Calculated properties

| crystal | symmetry | theory | result |
|---|---|---|---|
| ordered In₀.₄Ga₀.₄Al₀.₂N | R3m | SevenNet-0 (machine-learned potential) | unit-cell volume (hexagonal axes) 325.7 Å³; number of atoms in the cell 30; volume per atom 10.86 Å³ |
| SrGaAl₂As | P3m1 | AM05 | unit-cell volume (5 atoms) 115.1 Å³ |
| Hf3RhIrCuAl3 | P-6 | r2SCAN meta-GGA | volume of the conventional unit cell (9 atoms) 149.7 Å³; volume per atom 16.63 Å³ |
| CrTiO₃(OH) | Pmc2₁ | r2SCAN+U | volume of the unit cell 135.5 Å³; number of atoms in the cell 14 |
| Ag₃Zn | Pm3̄m | GGA-PBE | cell volume V (4 atoms) 68.31 Å³; volume per atom 17.08 Å³ |
| ordered Mg₀.₄Zn₀.₆S₀.₄Se₀.₆ | Imm2 | GGA-PBEsol | unit-cell volume 448.4 Å³; number of atoms in the cell 20; volume per atom 22.42 Å³ |
| GdPt2 | Fd-3m | B3LYP | unit cell volume (Z = 8) 474.0 Å³; volume per atom 19.75 Å³ |
| FeSnPb2O6 | R3 | r2SCAN+rVV10 | conventional cell volume (hexagonal axes, 30 atoms) 459.0 Å³ |
| ordered Ca₃Mg₀.₅Cd₁.₅In₀.₅Ga₀.₅ | I4mm | GGA-PBEsol | unit cell volume (24 atoms) 643.0 Å³ |
| NaCu4Se4 | P63/mmc | r2SCAN meta-GGA | cell volume V 353.2 Å³; number of formula units Z 2 |
| CaGeTe₂ | C2/m | PET-MAD-S 1.6 (machine-learned potential) | unit cell volume (8 atoms) 240.0 Å³; volume per atom 30.00 Å³ |
| Pb6Sn4S6TeSe3 | Cm | PET-MAD-S 1.6 (machine-learned potential) | conventional cell volume 1108 Å³; number of formula units Z 2 |
| Zn₂CoSn | P6₃/mmc | GGA-PBEsol | unit-cell volume 122.8 Å³; number of formula units Z 2 |
| HfCuGeSi | P4/nmm | SevenNet-l3i5 (machine-learned potential) | cell volume V 126.8 Å³; number of atoms in the cell 8; volume per atom 15.85 Å³ |
| MgTi₂Sn | P4₂/mmc | r2SCAN meta-GGA | unit cell volume (Z = 2) 150.4 Å³ |
| Al₃B₅As₈ | Pm | PBE+D3(BJ) | volume of the unit cell (16 atoms) 259.1 Å³ |
| Ga₄N₃As | Pmm2 | PET-OMAD-S (machine-learned potential) | unit cell volume 108.5 Å³; number of formula units Z 1 |
| NaCl-type ytterbium monosulfide | - | r2SCAN meta-GGA | cell volume V 171.7 Å³; number of atoms in the cell 8 |
| WCo₂Al | P4/mmm | r2SCAN meta-GGA | volume of the conventional unit cell 48.00 Å³; number of atoms in the cell 4 |
| InAl₄N₂As₃ | R3m | PET-OMat-S (machine-learned potential) | unit cell volume (hexagonal axes, 30 atoms) 565.5 Å³ |
| BaVF₆ | P1̄ | r2SCAN+U | cell volume V 111.1 Å³; number of formula units Z 1 |
| ordered ZnSnSb₀.₂₅P₁.₇₅ | P1 | MACE-MPA-0+D3(BJ) (machine-learned potential) | volume of the unit cell 375.8 Å³; number of atoms in the cell 16 |
| Ni₂GaAlS₅ | P4/nmm | r2SCAN+rVV10 | unit cell volume 335.3 Å³; number of formula units Z 2 |
| Ba2Re2O9 | Pnma | r2SCAN meta-GGA | cell volume V 873.1 Å³; number of atoms in the cell 52 |
| Pb₂HfO₆ | Pbcn | HSE06+D3 | unit cell volume 460.4 Å³; number of formula units Z 4; volume per atom 12.79 Å³ |
| beta-Cu2HgI4 | I-42m | DFT-LDA | unit cell volume (Z = 2) 423.8 Å³; volume per atom 30.27 Å³ |
| HfV₂₆N₂₇ | P6̄m2 | r2SCAN meta-GGA | volume of the unit cell (54 atoms) 466.6 Å³ |
| V2MoMn | F-43m | r2SCAN meta-GGA | unit cell volume 207.8 Å³; number of formula units Z 4; volume per atom 12.99 Å³ |
| Cd₂ZnS₃ | P3m1 | r2SCAN meta-GGA | cell volume (Z = 1) 140.2 Å³; volume per atom 23.37 Å³ |
| thulium orthochromite (TmCrO₃) | Pnma | r2SCAN+U+rVV10 | volume of the conventional unit cell (20 atoms) 210.8 Å³ |
| Mo₂TiSe₆ | C2/m | r2SCAN+rVV10 | unit cell volume (18 atoms) 388.4 Å³ |
| InGa₃As₄ | Cm | MACE-MPA-0 (machine-learned potential) | volume of the unit cell 404.8 Å³; number of formula units Z 2; volume per atom 25.30 Å³ |